Computed values

| crystal | space group | theory | result |
|---|---|---|---|
| ZrPtAl | P6̄2m, no. 189 | HSE | conventional cell volume (9 atoms) 158.8 Å³; volume per atom 17.65 Å³ |
| BaTiN₂ | I4̄2d, no. 122 | PET-OMat-S (machine-learned potential) | conventional cell volume 280.8 Å³; number of formula units Z 4 |